Computed values

At the HSE06+D3 level, zinc-blende ZnS (F-43m) shows a cell volume V of 153.9 Å³ and a number of atoms in the cell of 8.
According to HSE06+D3, Pb5S2I6 (#12) has a cell volume V of 883.2 Å³, a number of formula units Z of 2 and a volume per atom of 33.97 Å³.
At the hybrid DFT (HSE06) level, SnGe3Se2Te2 (#8) shows a cell volume V of 427.7 Å³ and a number of formula units Z of 2.
According to DFT (PBEsol), Y2Fe3RhGe4 (#115) has a cell volume V of 159.1 Å³ and a number of atoms in the cell of 10.
According to DFT (PBEsol), Sr2CdO3 (I4/mmm) has a cell volume V (Z = 2) of 187.7 Å³.
At the PET-OMat-S (machine-learned potential) level, HfTi2CN2 (#107) shows a cell volume V of 127.5 Å³ and a number of atoms in the cell of 12.
According to DFT (r2SCAN), MgBeSi2N4 (#82) has a cell volume V (16 atoms) of 151.2 Å³.
According to PET-OMat-S (machine-learned potential), IrNiGe2 (#31) has a cell volume V (8 atoms) of 120.4 Å³.
At the DFT (r2SCAN) level, In2BAs3 (#139) shows a cell volume V (12 atoms) of 244.0 Å³.
According to PET-OMat-S (machine-learned potential), ScZrTi2Sb2 (#107) has a cell volume V of 250.2 Å³, a number of atoms in the cell of 12 and a volume per atom of 20.85 Å³.
At the hybrid DFT (HSE06) level, Zn2OSe (#122) shows a cell volume V (Z = 4) of 266.3 Å³ and a volume per atom of 16.64 Å³.
At the DFT (r2SCAN) level, K2Sb2STe2Se (#1) shows a cell volume V of 294.1 Å³ and a number of atoms in the cell of 8.
At the DFT (r2SCAN) level, BaAgZn2 (#160) shows a cell volume V (hexagonal axes) of 307.5 Å³ and a number of formula units Z of 3.
According to DFT (r2SCAN), GdGaO3 (gadolinium orthogallate) (#167) has a cell volume V (hexagonal axes) of 334.5 Å³, a number of formula units Z of 6 and a volume per atom of 11.15 Å³.
At the DFT (r2SCAN) level, CrNi14Ga (#123) shows a cell volume V (Z = 1) of 173.0 Å³.
At the DFT (r2SCAN) level, LaOBr (P4/nmm) shows a cell volume V of 131.0 Å³, a number of formula units Z of 2 and a volume per atom of 21.84 Å³.
According to MACE-MPA-0 (machine-learned potential), Ti3HfC3 (Cmcm) has a cell volume V (Z = 4) of 338.9 Å³.
At the r²SCAN+rVV10 level, PdSbO4 (#109) shows a cell volume V of 276.0 Å³, a number of formula units Z of 4 and a volume per atom of 11.50 Å³.
According to TPSS, CsN3 (cesium azide) (#166) has a cell volume V (hexagonal axes) of 347.9 Å³ and a number of formula units Z of 3.
According to DFT (LDA), Ag3IBr2 (P-3m1) has a cell volume V of 141.6 Å³, a number of formula units Z of 1 and a volume per atom of 23.61 Å³.
According to revPBE+D3(BJ), Ga2AlInS6 (#146) has a cell volume V (hexagonal axes) of 553.9 Å³ and a number of formula units Z of 3.
According to PET-OMat-S+D3(BJ) (machine-learned potential), CaBiSe2Br (C2/m) has a cell volume V of 585.9 Å³ and a number of atoms in the cell of 20.
According to WC, TiMnSb (#129) has a cell volume V of 101.6 Å³ and a number of atoms in the cell of 6.
According to DFT (r2SCAN), TaIr5Ga2 (#139) has a cell volume V of 229.9 Å³ and a number of formula units Z of 2.